Calculated properties

Formula	Space group	Method	Result
thallium thulium protactinium sulfide (Tl2Tm2PaS6)	#12	r²SCAN+rVV10	total moment (4f moments not included) 1 μB per formula unit; magnetic polarization J with 4f moments omitted 0.038 T
thulium copper oxide (Tm2Cu2O5)	#33	r²SCAN+U	total moment (4f moments not included) 0.00 μB per formula unit
neodymium titanium oxide (Nd3Ti4O12)	#62	r²SCAN+U	total moment (4f moments not included) 0.00 μB per formula unit
praseodymium iron arsenide (Pr6Fe13As)	#140	DFT (r2SCAN)	total moment (4f moments not included) 0.00 μB per formula unit
terbium cobalt carbide (Tb4Co2C3)	#10	DFT (r2SCAN)	total moment (4f moments not included) 0.15 μB per formula unit; magnetic polarization J with 4f moments omitted 0.011 T; percent spin polarization at the Fermi level excluding 4f moments 6
praseodymium samarium bromide (PrSmBr5)	#11	r²SCAN+rVV10	total moment (4f moments not included) 0.00 μB per formula unit